Calculated properties

According to r2SCAN meta-GGA, Sc5Ru4Au in P4/mmm has a real part of the dielectric constant at a wavelength of 633 nm of 3.0 and an imaginary relative permittivity (2nk) at 633 nm of 11. At the r2SCAN meta-GGA level, Mo2Zn9Ga3 in P-3m1 shows a real part of the dielectric constant at a wavelength of 633 nm of 11 and an imaginary relative permittivity (2nk) at 633 nm of 11. At the r2SCAN meta-GGA level, CaInNi in No. 62 shows a real part of the dielectric constant at a wavelength of 633 nm of -2.7 and an imaginary relative permittivity (2nk) at 633 nm of 14. At the r2SCAN meta-GGA level, C2La3N3Rh2 in No. 139 shows a real part of the dielectric constant at a wavelength of 633 nm of 7.8 and an imaginary relative permittivity (2nk) at 633 nm of 5.8. According to r2SCAN meta-GGA, CuGaMg in No. 62 has a real part of the dielectric constant at a wavelength of 633 nm of -13 and an imaginary relative permittivity (2nk) at 633 nm of 25. At the r2SCAN meta-GGA level, Cu3Ga4Zr2 in No. 64 shows a real part of the dielectric constant at a wavelength of 633 nm of -2.0 and an imaginary relative permittivity (2nk) at 633 nm of 19. According to r2SCAN meta-GGA, ScCoSi2 in Cmcm has a real part of the dielectric constant at a wavelength of 633 nm of 3.2 and an imaginary relative permittivity (2nk) at 633 nm of 21. According to r2SCAN meta-GGA, AuCHf2 in No. 63 has a real part of the dielectric constant at a wavelength of 633 nm of 5.4 and an imaginary relative permittivity (2nk) at 633 nm of 15. According to r²SCAN+rVV10, Tl2AgCuSe4 in I-4 has a real part of the dielectric constant at a wavelength of 633 nm of 3.5 and an imaginary relative permittivity (2nk) at 633 nm of 8.3. According to r2SCAN meta-GGA, gamma′-AlNi3 in No. 221 has a real part of the dielectric constant at a wavelength of 633 nm of -12 and an imaginary relative permittivity (2nk) at 633 nm of 26. According to r2SCAN meta-GGA, Ca3Ga2Zn9 in No. 71 has a real part of the dielectric constant at a wavelength of 633 nm of -13 and an imaginary relative permittivity (2nk) at 633 nm of 23. At the r2SCAN meta-GGA level, Au4Pd in No. 12 shows a real part of the dielectric constant at a wavelength of 633 nm of -7.9 and an imaginary relative permittivity (2nk) at 633 nm of 14. At the r2SCAN meta-GGA level, As4BaNi8 in No. 87 shows a real part of the dielectric constant at a wavelength of 633 nm of -2.6 and an imaginary relative permittivity (2nk) at 633 nm of 15. At the r2SCAN meta-GGA level, TaPd5P in P4/mmm shows a real part of the dielectric constant at a wavelength of 633 nm of 2.3 and an imaginary relative permittivity (2nk) at 633 nm of 34. According to r²SCAN+rVV10, Y5PSe5 in C2/m has a real part of the dielectric constant at a wavelength of 633 nm of 2.6 and an imaginary relative permittivity (2nk) at 633 nm of 1.1. At the r2SCAN meta-GGA level, BaGa2InMg in No. 119 shows a real part of the dielectric constant at a wavelength of 633 nm of 2.3 and an imaginary relative permittivity (2nk) at 633 nm of 21. At the r2SCAN meta-GGA level, GaYZn in No. 194 shows a real part of the dielectric constant at a wavelength of 633 nm of -4.8 and an imaginary relative permittivity (2nk) at 633 nm of 12. At the r2SCAN meta-GGA level, AuPdRhY in No. 47 shows a real part of the dielectric constant at a wavelength of 633 nm of 13 and an imaginary relative permittivity (2nk) at 633 nm of 22. At the r2SCAN meta-GGA level, ScMgCu4Zn2 in P4/mmm shows a real part of the dielectric constant at a wavelength of 633 nm of -10 and an imaginary relative permittivity (2nk) at 633 nm of 11. According to r2SCAN meta-GGA, Ge2NiSn3Y3 in No. 189 has a real part of the dielectric constant at a wavelength of 633 nm of -2.0 and an imaginary relative permittivity (2nk) at 633 nm of 22. At the r2SCAN meta-GGA level, YPtAu2 in Cmcm shows a real part of the dielectric constant at a wavelength of 633 nm of 0.42 and an imaginary relative permittivity (2nk) at 633 nm of 18. At the r2SCAN meta-GGA level, AgMgY in No. 62 shows a real part of the dielectric constant at a wavelength of 633 nm of -13 and an imaginary relative permittivity (2nk) at 633 nm of 12. At the r2SCAN meta-GGA level, La3PtGa10 in Pmmm shows a real part of the dielectric constant at a wavelength of 633 nm of 0.44 and an imaginary relative permittivity (2nk) at 633 nm of 23. At the r2SCAN meta-GGA level, GaRu4Sc3 in No. 123 shows a real part of the dielectric constant at a wavelength of 633 nm of 1.6 and an imaginary relative permittivity (2nk) at 633 nm of 9.1.